Computed values

compound  space group  case  functional  remark  result
Na₂MnSiO₄  Pc, #7  calculated at 300 K  r2SCAN+U  -  lattice contribution to the thermal conductivity 4.7 W/m·K; phonon thermal conductivity of the isotopically pure crystal 4.7 W/m·K; polycrystalline lattice thermal conductivity (100 nm grain size) 3.2 W/m·K; lattice heat diffusivity 2.0 mm²/s; isochoric volumetric heat capacity 2.37 MJ/(m³ K); anharmonic phonon linewidth as a percentage of phonon frequency (weighted by heat capacity) 2.7
MnCoPt3  Cmcm  -  r²SCAN  -  NN Mn–Pt separation 2.66 angstrom; NN Co–Pt separation 2.67 angstrom
Cu2OF2  C2/c  -  r2SCAN+U+rVV10  -  density 5.48 g/cc; energy above the convex hull of competing phases -4 meV/atom
microcline KAlSi₃O₈  -  holes  r2SCAN + SOC  The holes are so heavy that they may hop rather than move in bands, which the calculation assumes  Seebeck coefficient (1e+18 cm⁻³ doping, 600 K) 767 μV K⁻¹; Seebeck coefficient (1e+19 cm⁻³ doping, 600 K) 569 μV K⁻¹; Seebeck coefficient (1e+20 cm⁻³ doping, 600 K) 370 μV K⁻¹; Seebeck coefficient (1e+21 cm⁻³ doping, 600 K) 168 μV K⁻¹
AgCuCdSiSe₄  I4̄, #82  -  GGA-PBEsol  without LO-TO splitting  highest-frequency Γ mode without LO–TO splitting 394 cm⁻¹
K₂PuCl₄F₂  P1̄, #2  -  r2SCAN+U  -  magnitude of the spin contribution to the plutonium magnetic moment in the presence of SOC 3.32 μB; spin contribution to the total magnetic moment with SOC 3.86 μB per formula unit
sodium nickel oxide (Na₂NiO₂)  Cmc2₁, #36  calculated at 300 K  r2SCAN+U  -  frequency ω at which the normalized cumulative κL of 100 nm grains reaches 50% 125 cm⁻¹; frequency ω at which the normalized cumulative κL of 100 nm grains reaches 90% 284 cm⁻¹
SrMgSbBr  R3̄m, #166  -  r2SCAN+rVV10 shifted to the HSE06 gap  -  zero-frequency electronic refractive index 2.49; ion-clamped dielectric constant 6.20; index of refraction at 589 nm 2.78; optical anisotropy Δn in the long-wavelength limit 0.065; birefringence value (Δn) at λ = 589 nm 0.141; direct optical absorption onset E_onset at 1 μm⁻¹ 2.84 eV
NbVMo2  Pmma  -  r²SCAN  -  unscreened free-carrier plasma energy ħω_p 7.24 eV; minimum unscreened plasma energy over polarizations 6.18 eV; lowest bulk plasmon energy 11.19 eV; plasmonic FOM (−Re ε/Im ε) at 633 nm 0.09; total solar absorptance of an opaque surface 32 %; daylight transmission at 10 nm thickness 16 %
ordered Mg₀.₄Cd₀.₄Hg₀.₂Te  Cm, #8  -  r²SCAN  -  me* 0.13 mₑ
VOF2  Cc  -  r2SCAN+U  -  NN V–O separation 1.61 angstrom; NN V–F separation 1.94 angstrom
beta-MoO₃  P2₁/c, #14  -  r²SCAN  -  C44 46.6 GPa; C55 48.3 GPa; C66 25.7 GPa; C15 -22.4 GPa; C25 -21.1 GPa; C35 -17.1 GPa
titanium tin oxide (TiSn₇O₁₆)  Immm, #71  titanium vacancy, at the defect's most favorable μ limit  r2SCAN with HSE06 band edges  -  formation energy in the +3 charge state with the Fermi level at the valence band maximum 6.83 eV; formation energy in the +1 charge state with the Fermi level at the valence band maximum 7.27 eV; formation energy in the 0 charge state with the Fermi level at the valence band maximum 8.59 eV; formation energy in the -1 charge state with the Fermi level at the valence band maximum 10.48 eV; formation energy in the -3 charge state with the Fermi level at the valence band maximum 14.17 eV
platinum cobalt oxide (PtCoO₂)  R3̄m, #166  -  BEEF-vdW  -  density of states within about 0.4 eV of the Fermi energy 0.297 states/eV per atom
sodium aluminum hydride (Na₂AlH₅)  P4/mmm, #123  -  N12  -  volume 11.8 Å3/atom
Mg-Pd-In compound MgPdIn₂  Cmcm, #63  -  r²SCAN  -  avg. Bader vol. (Mg) 7.3 Å^3; avg. Bader vol. (Pd) 25.7 Å^3; avg. Bader vol. (In) 24.1 Å^3
Cs₂Al₂P₂S  C2/m, #12  +2% (001) biaxial strain  GGA-PBEsol  -  lowest zone-centre optic mode frequency (negative when imaginary) 51.94 cm⁻¹
lanthanum rhodium indium antimonide (La₂Rh₄InSb₃)  P4̄m2, #115  -  r²SCAN  -  elastic shear modulus 36.3 GPa; elastic modulus (E) 99.1 GPa; Poisson's ratio ν 0.36; density 8.95 g/cc; incompressibility K 120 GPa; elastic anisotropy index Aᵁ 0.30
strontium copper manganese oxide (SrCu₃Mn₄O₁₂)  Im3̄, #204  calculated at 300 K  r2SCAN+U  -  50% quantile of the κL-weighted phonon frequency distribution 75 cm⁻¹; 90% quantile of the κL-weighted phonon frequency distribution 239 cm⁻¹
F-43m BP(111)A on F-43m GaN(111)B, fit 4  -  -  HSE06  not checked against measurements  ΔEv (BP relative to GaN) 2.13 eV; ΔEc (BP relative to GaN) 1.06 eV
P63/mmc C(0001) on P63/mmc GaSe(0001)  -  -  r2SCAN+rVV10  this method failed a lab check: work of separation  W_sep 0.295 J m-2
V3Ti on amorphous ZrO2  -  -  r2SCAN with HSE06 band edges  a learned potential made the glass; doubtful  Schottky barrier to the valence band 4.05 eV
iridium selenide (Ir₃Se₈)  R3̄, #148  -  r2SCAN, from the optical spectrum  -  intraband plasma frequency 2.30 eV
potassium thallium oxide (KTlO₂)  R3̄m, #166  -  r²SCAN  -  per-axis rms displacement of K atoms from equilibrium at 298 K 0.109 angstrom; per-axis rms displacement of Tl atoms from equilibrium at 298 K 0.079 angstrom; per-axis rms displacement of O atoms from equilibrium at 298 K 0.093 angstrom